DFT results

formula, symmetry, theory, electronic DOS at the Fermi energy [per eV per atom]
Hf4GaN2, Cmcm, r²SCAN, 0.31
Sr2PdPt3Bi4, "P-4m2, no. 115", r2SCAN+rVV10, 0.49
Mn5Co, "P4/mmm, no. 123", r²SCAN, 0.53
Pr2Fe17C3, "R-3m, no. 166", r²SCAN, 0.46